trigonal Co3FeNi2 in No. 156 was studied in PBEsol+DMFT, where its electronic specific heat coefficient Cel/T equals 71.16 mJ/(mol K²).

monoclinic Fe7Ni3 in No. 12 was studied in PBEsol+DMFT, where its electronic specific heat coefficient Cel/T equals 196.1 mJ/(mol K²).

Within PBEsol+DMFT, hexagonal Co3Ni2Pd in No. 187 is found to have an electronic specific heat coefficient Cel/T of 157.92 mJ/(mol K²).

Within PBEsol+DMFT, BaSrRhPb in R3m is found to have an electronic specific heat coefficient Cel/T of 14.492 mJ/(mol K²).

Ti2GaN in R-3m (at 20 GPa) was studied in PBEsol+DMFT, where its electronic specific heat coefficient Cel/T equals 3.988 mJ/(mol K²).

tetragonal Mg2NiZn in No. 123 was studied in PBEsol+DMFT, where its electronic specific heat coefficient Cel/T equals 4.004 mJ/(mol K²).

Sr2WTiO6 in C2/m (-1.6% uniaxial strain along [100]) was studied in PBEsol+DMFT, where its electronic specific heat coefficient Cel/T equals 8.27 mJ/(mol K²).

Within PBEsol+DMFT, the (100) surface of tetragonal LaP2Rh2 in No. 129 (t_film = 6.2 Å) is found to have an electronic specific heat coefficient Cel/T of 6.415 mJ/(mol K²).

tetragonal CuPd2V in No. 123 was studied in PBEsol+DMFT, where its electronic specific heat coefficient Cel/T equals 12.840 mJ/(mol K²).

tetragonal Pt3Ti in No. 139 was studied in PBEsol+DMFT, where its electronic specific heat coefficient Cel/T equals 5.324 mJ/(mol K²).

Within PBEsol+DMFT, cubic Be3Cr4Ru8Sn in No. 221 is found to have an electronic specific heat coefficient Cel/T of 63.18 mJ/(mol K²).

tetragonal CoGa5Rh4 in No. 123 was studied in PBEsol+DMFT, where its electronic specific heat coefficient Cel/T equals 11.34 mJ/(mol K²).